First-principles data

CsRb<sub>2</sub>GaBi<sub>2</sub> [No. 72] by r2SCAN+rVV10 -> energy above the convex hull 44 meV/atom, cohesive energy E<sub>c</sub> 2.20 eV atom⁻¹, D<sub>calc</sub> 4.93 g/cc, ΔE<sub>f</sub> with SOC -0.433 eV atom⁻¹
SrAg<sub>5</sub> [No. 191] by r²SCAN -> a-axis resistivity at 300 K 11 μΩ cm, ρ<sub>c</sub>(300 K) 4.8 μΩ cm
Sc<sub>8</sub>TiGa<sub>2</sub> [No. 12] by r²SCAN -> Ga quadrupolar coupling constant C<sub>Q</sub> (absolute value) 3.54 MHz, Ga NQR frequency ν<sub>NQR</sub> (highest line) 1.97 MHz
Na<sub>3</sub>TiCl<sub>6</sub> [No. 14] by r2SCAN+U shifted to the HSE06 gap -> direct absorption onset at α = 1 μm⁻¹ 2.92 eV, calculated onset–gap separation (E<sub>onset</sub> − E<sub>gap</sub>) 0.17 eV, direct absorption onset at α = 10 μm⁻¹ 4.70 eV, direct contribution to the absorption coefficient at 589 nm 0.00 per μm, ideal solar cell efficiency for a 0.5 μm thick absorber with direct absorption only 1.9 %
MgMnSiO<sub>4</sub> olivine, absolute temperature 300 K by r2SCAN+U -> κ<sub>lat</sub> 6.0 W/m-K, κ<sub>L</sub> (isotopically pure) 6.1 W/m-K, lattice thermal conductivity at a grain size of 100 nm 4.4 W/m-K, lattice component of thermal diffusivity 2.3 mm²/s, volumetric specific heat at constant volume 2.62 MJ/(m³ K), C<sub>v</sub>-weighted anharmonic phonon linewidth as % of frequency 1.7
FePdSb<sub>6</sub> [No. 12] by r²SCAN -> Fe-3d N(E<sub>F</sub>) per eV per Fe atom 0.004, Pd-4d N(E<sub>F</sub>) per eV per Pd atom 0.003, Sb-5s N(E<sub>F</sub>) per eV per Sb atom 0.001, Sb-5p N(E<sub>F</sub>) per eV per Sb atom 0.002
MnP<sub>2</sub> [No. 191] by MN15-L (remark: not the ground state) -> DOS near E<sub>F</sub> (about ±0.4 eV) 0.469 states/eV per atom, largest atomic spin magnetic moment 4.496 Bohr magnetons
Ir<sub>7</sub>Sn [No. 225] by OFR2 -> enthalpy of formation 0.02 eV atom⁻¹
ZnVAsO<sub>6</sub> [No. 163] by r2SCAN+SOC -> σ<sub>aa</sub>/τ at zero doping and T = 900 K 0.00085 ×10¹⁸ per Ω m s, σ<sub>cc</sub>/τ at zero doping and T = 900 K 0.00040 ×10¹⁸ per Ω m s
YNi<sub>2</sub>PaO<sub>6</sub> [No. 14] by r2SCAN+U -> VB1–VB2 splitting in the spin channel of the VBM 0.00 eV
TaNi [No. 221], same cell size and shape as TaCu by optB88-vdW (remark: doubtful) -> mean Fermi velocity ⟨v<sub>F</sub>⟩ 3.207 10⁵ m/s
ZrRu<sub>4</sub>Zn<sub>2</sub>Ge [No. 123] by PBEsol -> lowest zone-centre optic mode frequency (negative when imaginary) 98.44 cm-1, phonon-induced electrical resistivity parallel to the basal plane at 300 K 21.43 μΩ cm, phonon-induced electrical resistivity in the c direction at 300 K 27.41 μΩ cm, total EPC strength λ 0.386, mean free path of electrons at 300 K 4.025 nm
C<sub>4</sub>H<sub>5</sub>IN<sub>2</sub>O [No. 2], biaxially strained by -3% in the (010) plane by rVV10 -> hole effective mass m<sub>h</sub>* harmonically averaged over directions 2.725 m₀, E<sub>strained</sub> − E<sub>unstrained</sub> 2.258 meV/atom, average of the two in-plane principal stresses (tension taken as positive) -1.104 GPa
ScTiSb [No. 129] by r²SCAN -> D<sub>calc</sub> 5.66 g/cc, ΔE vs. competing phases -17 meV/atom, cohesive energy E<sub>c</sub> 4.57 eV atom⁻¹, N(E<sub>F</sub>) 0.73 per eV per atom
Ra<sub>3</sub>Gd<sub>2</sub>MoO<sub>9</sub> [No. 164] by r²SCAN -> volume 16.4 Å^3/atom
SrNbF<sub>6</sub> [No. 5] by r²SCAN -> D<sub>calc</sub> 3.58 g/cc
HgPdIr2O6 [Cmmm] by r²SCAN -> minimum Ir–O interatomic distance 1.93 Å, minimum Pd–O interatomic distance 2.02 Å, minimum Hg–O interatomic distance 2.48 Å
R-3m Ba3Nb2O8(0001) on R-3m Cs2O(0001) by r2SCAN+rVV10 with HSE06 band edges -> valence-band edge of Ba<sub>3</sub>Nb<sub>2</sub>O<sub>8</sub> above that of Cs<sub>2</sub>O -2.45 eV, conduction-band edge of Ba<sub>3</sub>Nb<sub>2</sub>O<sub>8</sub> above that of Cs<sub>2</sub>O 1.47 eV
CrPd3Au2 [Cmmm] by r²SCAN -> elastic constant C<sub>44</sub> 68.8 GPa, elastic constant C<sub>55</sub> 79.6 GPa, elastic constant C<sub>66</sub> 63.0 GPa
La4Al2O9 [P21/c], interstitial Al, in the growth that favours it most by r2SCAN with HSE06 band edges (remark: further charges may be stable) -> formation energy with the Fermi level at midgap -1.16 eV
LaCmO<sub>2</sub>Cl<sub>2</sub> [No. 99] by r²SCAN -> maximum integrated spin magnetization within an atomic sphere 6.39 Bohr magnetons
Gd2MoO6 [C2/c], (100) surface, ending in O over O and Gd by r²SCAN -> isotropic part of the surface stress tensor (positive for tension) -0.6 N/m
Ca<sub>2</sub>PtRhSi<sub>2</sub> [No. 115], superlattice period 1 + 1 by LAK -> DOS near E<sub>F</sub> (about ±0.4 eV) 0.521 states/eV per atom
Er<sub>3</sub>CSe<sub>2</sub> [No. 71] by a learned potential, harmonic, on a structure that the potential relaxed and DFT didn't -> wavenumber of the lowest-lying q = 0 optical phonon computed with an ML potential (negative for an unstable mode) 27 cm-1, highest Γ-point phonon frequency without LO-TO splitting (machine-learning potential) 456 cm-1, MLIP-predicted frequency of the softest cell-doubling mode (negative for an unstable mode) -11 cm-1, wavenumber of the largest imaginary mode from a machine-learned force field (written as negative, 0 if absent) -21 cm-1, upper limit of the phonon spectrum predicted by an ML potential 476 cm-1
Cs<sub>2</sub>TiCl<sub>4</sub>Br<sub>2</sub> [No. 12] by PBEsol -> K<sub>0</sub> 11 GPa
Ta2Co3Si [P63/mmc], (10-10) surface, 8.3 Å film by r²SCAN -> mean nearest-neighbour (NN) spacing 2.445 Å, film thickness t from the outermost nuclear positions 7.014 Å, minimum atomic pair distance r<sub>min</sub> 2.310 Å
TaMn4Ru [F-43m], +2% biaxial strain in the (111) plane by MACE-MPA-0 (machine-learned potential) -> lowest zone-centre optic mode frequency (negative when imaginary) -33.03 cm-1
YRh<sub>2</sub>PtB [No. 123] by r²SCAN -> scattering efficiency of the most intense Raman band 0 ×10⁻⁹ per cm per sr, total Raman efficiency S<sub>tot</sub> 0 ×10⁻⁹ per cm per sr
Ba<sub>2</sub>CuAuO<sub>4</sub> [No. 123] by r²SCAN -> K<sub>0</sub> 76 GPa
PdAlCrO6 [P42nm] by HSE06 -> calculated energy gap 0.90 eV
Y<sub>2</sub>NiPdO<sub>6</sub> [No. 14], absolute temperature 600 K by r2SCAN+U -> κ<sub>lat</sub> 2.7 W/m-K, κ<sub>L</sub> (isotopically pure) 2.8 W/m-K, lattice thermal conductivity at a grain size of 100 nm 2.4 W/m-K, lattice component of thermal diffusivity 0.80 mm²/s, volumetric specific heat at constant volume 3.42 MJ/(m³ K), C<sub>v</sub>-weighted anharmonic phonon linewidth as % of frequency 4.3
CdZn<sub>2</sub>Te<sub>3</sub> [No. 9] by r2SCAN+rVV10 -> D<sub>calc</sub> 5.75 g/cc, ΔE vs. competing phases 5 meV/atom, cohesive energy E<sub>c</sub> 2.56 eV atom⁻¹